DFT results

compound & space group & case & theory & remark & result \\
\hline
amorphous Si73Al27 oxynitride with 43% N & - & - & r2SCAN+rVV10 & a learned potential made the glass & vibrational entropy at 300 K 1.42 k_B per atom; zero-point vibrational energy (ZPVE) 104 meV atom⁻¹ \\
CaMgNiH4 & No. 198 & - & r²SCAN & - & isochoric heat capacity CV at T = 50 K 18.2 J/(mol K); isochoric heat capacity CV at T = 100 K 44.1 J/(mol K); isochoric heat capacity CV at T = 200 K 77.0 J/(mol K); isochoric heat capacity CV at T = 298 K 99.4 J/(mol K); isochoric heat capacity CV at T = 600 K 137.2 J/(mol K); isochoric heat capacity CV at T = 1000 K 156.8 J/(mol K) \\
Cs(NH3)NH2 & Pnma & - & r²SCAN & - & phonon entropy at 50 K 26.4 J/(mol K); phonon entropy at 100 K 59.2 J/(mol K); phonon entropy at 200 K 111.2 J/(mol K); phonon entropy at 298 K 150.4 J/(mol K); phonon entropy at 600 K 233.6 J/(mol K); phonon entropy at 1000 K 305.6 J/(mol K) \\
AlPSe4 & No. 23 & - & r2SCAN+rVV10 & - & isochoric heat capacity CV at T = 50 K 53.4 J/(mol K); isochoric heat capacity CV at T = 100 K 85.8 J/(mol K); isochoric heat capacity CV at T = 200 K 120.0 J/(mol K); isochoric heat capacity CV at T = 298 K 133.8 J/(mol K); isochoric heat capacity CV at T = 600 K 145.2 J/(mol K); isochoric heat capacity CV at T = 1000 K 148.2 J/(mol K) \\
BaRuO3 & No. 186 & - & PBEsol+DMFT & - & electronic specific-heat coefficient γ 22.695 mJ/(mol K²) \\
Sb17S27 & No. 1 & - & r2SCAN+rVV10 & - & energy above hull (E_hull) 68 meV atom⁻¹; E_coh 3.21 eV atom⁻¹; DOS at EF 0.16 per eV per atom; band value of the electronic specific heat coefficient 16.3 mJ/(mol K²); crystallographic density Dx 4.37 g/cm3; formation enthalpy with spin-orbit coupling -0.230 eV atom⁻¹ \\
TiGe & No. 71 & - & PBEsol+DMFT & - & electronic specific-heat coefficient γ 4.266 mJ/(mol K²) \\
Ti4AgIn5 & P4/mmm & - & r²SCAN & - & energy above hull (E_hull) 27 meV atom⁻¹; E_coh 3.57 eV atom⁻¹; DOS at EF 0.58 per eV per atom; band value of the electronic specific heat coefficient 13.6 mJ/(mol K²); crystallographic density Dx 7.54 g/cm3 \\
Sr2Ir3PdGa4 & No. 115 & - & r²SCAN & - & energy above hull (E_hull) 23 meV atom⁻¹; E_coh 4.72 eV atom⁻¹; DOS at EF 0.38 per eV per atom; band value of the electronic specific heat coefficient 9.0 mJ/(mol K²); crystallographic density Dx 9.87 g/cm3; formation enthalpy with spin-orbit coupling -0.655 eV atom⁻¹ \\
IrCu4Zn & Cmmm & - & r²SCAN & - & energy above hull (E_hull) 44 meV atom⁻¹; E_coh 4.06 eV atom⁻¹; DOS at EF 0.37 per eV per atom; band value of the electronic specific heat coefficient 5.28 mJ/(mol K²); crystallographic density Dx 11.55 g/cm3; formation enthalpy with spin-orbit coupling -0.033 eV atom⁻¹ \\
Mg3IrIn3Ge2 & No. 189 & - & r²SCAN & - & energy above hull (E_hull) 77 meV atom⁻¹; E_coh 3.25 eV atom⁻¹; DOS at EF 0.33 per eV per atom; band value of the electronic specific heat coefficient 6.93 mJ/(mol K²); crystallographic density Dx 6.82 g/cm3; formation enthalpy with spin-orbit coupling -0.220 eV atom⁻¹ \\
Cu3Si & No. 59 & - & r2SCAN, quasi-harmonic to first order, at constant pressure, with the electrons' part, if any & - & heat capacity at constant pressure at 300 K (r2SCAN) 97.2 J/(mol K) \\
Ag4In2Al & No. 8 & - & r²SCAN & - & energy above hull (E_hull) 84 meV atom⁻¹; E_coh 2.82 eV atom⁻¹; DOS at EF 0.29 per eV per atom; band value of the electronic specific heat coefficient 4.83 mJ/(mol K²); crystallographic density Dx 8.65 g/cm3 \\
PbZn15Ta8N24 & No. 1 & element: Pb & a learned potential, harmonic, at constant volume, without any electrons' part, on a structure that the potential relaxed and DFT didn't & - & lattice specific heat Cv at 298 K (harmonic phonons, ML potential) 912 J/(mol K) \\
melt-quenched amorphous molybdenum-boron-phosphorus (54 at.% Mo, 40 at.% B and 6 at.% P) & - & - & r²SCAN & a learned potential made the glass & vibrational entropy at 300 K 2.59 k_B per atom; zero-point vibrational energy (ZPVE) 62.8 meV atom⁻¹ \\
CrMn2Ni & No. 123 & - & PBEsol+DMFT & - & electronic specific-heat coefficient γ 42.84 mJ/(mol K²) \\
Sn2WMoTe8 & No. 156 & - & PBEsol+DMFT & - & electronic specific-heat coefficient γ 9.59 mJ/(mol K²) \\
2H-VSe2 & - & - & PBEsol+DMFT & - & electronic specific-heat coefficient γ 16.407 mJ/(mol K²) \\
Ti2Nb6C4AsP3 & No. 8 & - & PBEsol+DMFT & - & electronic specific-heat coefficient γ 11.46 mJ/(mol K²) \\
zircon-type BTaO4 & - & - & PET-OMAD-S (machine-learned potential) & - & absolute entropy at 298.15 K 71.76 J/(mol K) \\
Pd5PtCu2 & No. 55 & - & r²SCAN & - & energy above hull (E_hull) 2 meV atom⁻¹; E_coh 4.33 eV atom⁻¹; DOS at EF 1.01 per eV per atom; band value of the electronic specific heat coefficient 19.12 mJ/(mol K²); crystallographic density Dx 12.52 g/cm3; formation enthalpy with spin-orbit coupling -0.078 eV atom⁻¹ \\
Ba6ZnIn5 & No. 65 & - & r²SCAN & - & energy above hull (E_hull) 59 meV atom⁻¹; E_coh 2.60 eV atom⁻¹; DOS at EF 0.79 per eV per atom; band value of the electronic specific heat coefficient 22.3 mJ/(mol K²); crystallographic density Dx 5.32 g/cm3 \\
Sr2PdZn5 & No. 63 & - & r²SCAN & - & energy above hull (E_hull) 50 meV atom⁻¹; E_coh 2.21 eV atom⁻¹; DOS at EF 0.47 per eV per atom; band value of the electronic specific heat coefficient 8.96 mJ/(mol K²); crystallographic density Dx 5.98 g/cm3 \\
Hf6MnRu5 & No. 71 & - & r²SCAN & - & energy above hull (E_hull) 19 meV atom⁻¹; E_coh 6.80 eV atom⁻¹; DOS at EF 0.20 per eV per atom; band value of the electronic specific heat coefficient 5.8 mJ/(mol K²); crystallographic density Dx 13.57 g/cm3; formation enthalpy with spin-orbit coupling -0.735 eV atom⁻¹ \\